First-principles data

Within r2SCAN+U, Na4Mn2O5 (space group Fddd) (at 600 K) is found to have a phonon frequency at 50% of cumulative κ_lat (grain size 100 nm) of 102 cm^-1 and a phonon frequency at 90% of cumulative κ_lat (grain size 100 nm) of 286 cm^-1.
Within DFT (r2SCAN), BaMg5Si3 (space group Cmcm) (absolute temperature 300 K) is found to have a phonon frequency at 50% of cumulative κ_lat (grain size 100 nm) of 80 cm^-1 and a phonon frequency at 90% of cumulative κ_lat (grain size 100 nm) of 243 cm^-1.
Within r2SCAN+U, B6Ba7FeO18 (space group R-3) (absolute temperature 300 K) is found to have a phonon frequency at 50% of cumulative κ_lat (grain size 100 nm) of 40 cm^-1 and a phonon frequency at 90% of cumulative κ_lat (grain size 100 nm) of 92 cm^-1.
PdGeF6 (space group P-31c) (at 600 K) was studied in DFT (r2SCAN), where its phonon frequency at 50% of cumulative κ_lat (grain size 100 nm) equals 53 cm^-1 and its phonon frequency at 90% of cumulative κ_lat (grain size 100 nm) equals 149 cm^-1.
6H-Ba3CoO9Sb2 (absolute temperature 600 K) was studied in r2SCAN+U, where its phonon frequency at 50% of cumulative κ_lat (grain size 100 nm) equals 81 cm^-1 and its phonon frequency at 90% of cumulative κ_lat (grain size 100 nm) equals 421 cm^-1.
Within r2SCAN+U, Mg3O4V (space group P2/c) (absolute temperature 600 K) is found to have a phonon frequency at 50% of cumulative κ_lat (grain size 100 nm) of 174 cm^-1 and a phonon frequency at 90% of cumulative κ_lat (grain size 100 nm) of 347 cm^-1.
double perovskite O6Sr2WZn (space group P21/c) (absolute temperature 600 K) was studied in DFT (r2SCAN), where its phonon frequency at 50% of cumulative κ_lat (grain size 100 nm) equals 75 cm^-1 and its phonon frequency at 90% of cumulative κ_lat (grain size 100 nm) equals 415 cm^-1.
Within DFT (r2SCAN), AlBiPt2Zr2 (space group I-42d) (absolute temperature 300 K) is found to have a phonon frequency at 50% of cumulative κ_lat (grain size 100 nm) of 58 cm^-1 and a phonon frequency at 90% of cumulative κ_lat (grain size 100 nm) of 108 cm^-1.